crystal & symmetry & system & method & remark & result \\
\hline
spinel In$_2$S$_4$Zn & - & native S interstitial (S$_\text{i}$) & r²SCAN with HSE06 band edges & further charges may be stable & trap level E$_t$ − E$_v$ (+4/+3) 0.21 eV; trap depth E$_c$ − E$_t$ (+4/+3) 2.15 eV; trap level E$_t$ − E$_v$ (+3/+2) 0.37 eV; trap depth E$_c$ − E$_t$ (+3/+2) 1.99 eV; trap level E$_t$ − E$_v$ (+2/0) 0.85 eV; trap depth E$_c$ − E$_t$ (+2/0) 1.51 eV \\
BaZnTe2O7 & Ama2 & N on O's site, site 4b at 0.25 0.48 0.97 & hybrid DFT (HSE06) & - & trap level E$_t$ − E$_v$ (+2/+1) 0.68 eV; trap depth E$_c$ − E$_t$ (+2/+1) 2.89 eV; trap level E$_t$ − E$_v$ (+1/0) 1.59 eV; trap depth E$_c$ − E$_t$ (+1/0) 1.98 eV; trap level E$_t$ − E$_v$ (0/-1) 1.74 eV; trap depth E$_c$ − E$_t$ (0/-1) 1.84 eV \\
P$_2$Pd & C2/c & substitutional Si on the P site (Si$_\text{P}$) & r²SCAN with HSE06 band edges & - & trap level E$_t$ − E$_v$ (0/-1) 0.02 eV; trap depth E$_c$ − E$_t$ (0/-1) 0.98 eV \\
CaB4S7 & Pmn21 & S on B's site, site 4b at 0.12 0.67 0.37 & DD-RSH-CAM & further charges may be stable & trap level E$_t$ − E$_v$ (-1/-3) 3.22 eV; trap depth E$_c$ − E$_t$ (-1/-3) 0.96 eV \\
HgZnS2 & Cm & La on Hg's site, site 2a at 0.24 0 0.73 & hybrid DFT (HSE06) & - & trap level E$_t$ − E$_v$ (+1/0) 1.52 eV; trap depth E$_c$ − E$_t$ (+1/0) 0.00 eV \\
B$_2$Cd$_2$O$_5$ & P$\bar{1}$ & native Cd interstitial (Cd$_\text{i}$) & r²SCAN with HSE06 band edges & further charges may be stable & trap level E$_t$ − E$_v$ (+2/0) 3.20 eV; trap depth E$_c$ − E$_t$ (+2/0) 1.15 eV \\
CsTa3O6(SeO3)2 & P-3m1 & interstitial H & hybrid DFT (HSE06) & - & trap level E$_t$ − E$_v$ (+1/-1) 4.03 eV; trap depth E$_c$ − E$_t$ (+1/-1) 0.12 eV \\
AgGaSeTe & Cc & substitutional N on the Se site (N$_\text{Se}$) & hybrid DFT (HSE06) & - & trap level E$_t$ − E$_v$ (0/-1) 0.03 eV; trap depth E$_c$ − E$_t$ (0/-1) 1.26 eV \\
hexagonal La$_2$O$_3$ & - & substitutional C on the O site (C$_\text{O}$) & DFT (r2SCAN) & - & trap level E$_t$ − E$_v$ (0/-1) 2.29 eV; trap level E$_t$ − E$_v$ (-1/-2) 2.95 eV \\
F$_8$Sn$_3$ & P2$_1$/c & interstitial H (H$_\text{i}$) & hybrid DFT (HSE06) & - & trap level E$_t$ − E$_v$ (+1/-1) 2.60 eV; trap depth E$_c$ − E$_t$ (+1/-1) 1.90 eV \\
Y2Se3 & Fddd & Zr on Y's site, site 16g at 0.12 0.12 0.04 & hybrid DFT (HSE06) & further charges may be stable & trap level E$_t$ − E$_v$ (+1/0) 1.90 eV; trap depth E$_c$ − E$_t$ (+1/0) 0.17 eV \\
HfO2 & Pca21 & Sr on Hf's site next to Ta on Hf's site & PBE0 & some electrons of Sr_Hf–Ta_Hf(-4) may be the host's own; some electrons of Sr_Hf–Ta_Hf(-5) may be the host's own; Sr_Hf–Ta_Hf(-5) may not be converged & trap level E$_t$ − E$_v$ (-4/-5) 6.10 eV \\
ordered In$_{0.75}$Al$_{0.25}$N & Cm & substitutional O on the N site (O$_\text{N}$), at (0.43, 0, 0.1), Wyckoff 2a & r²SCAN with HSE06 band edges & further charges may be stable & trap level E$_t$ − E$_v$ (+1/0) 1.40 eV; trap depth E$_c$ − E$_t$ (+1/0) 0.01 eV \\
ordered Ga$_{1.5}$Al$_{0.5}$O$_3$ & P$\bar{1}$ & native Ga interstitial (Ga$_\text{i}$) & DD-RSH-CAM & further charges may be stable & trap level E$_t$ − E$_v$ (+3/+2) 4.87 eV; trap depth E$_c$ − E$_t$ (+3/+2) 1.42 eV; trap level E$_t$ − E$_v$ (+2/+1) 5.01 eV; trap depth E$_c$ − E$_t$ (+2/+1) 1.27 eV; trap level E$_t$ − E$_v$ (+1/0) 6.25 eV; trap depth E$_c$ − E$_t$ (+1/0) 0.04 eV \\
Be$_3$Se$_4$Zn & P$\bar{4}$3m & substitutional F on the Se site (F$_\text{Se}$) & hybrid DFT (HSE06) & - & trap level E$_t$ − E$_v$ (+1/-1) 2.25 eV; trap depth E$_c$ − E$_t$ (+1/-1) 1.31 eV \\
Mg$_4$O$_9$Sb$_2$ & P$\bar{3}$c1 & Mg-site vacancy (V$_\text{Mg}$), Wyckoff position 4d (1/3, 2/3, 0.31) & r²SCAN with HSE06 band edges & - & trap level E$_t$ − E$_v$ (-1/-2) 2.30 eV; trap depth E$_c$ − E$_t$ (-1/-2) 2.52 eV \\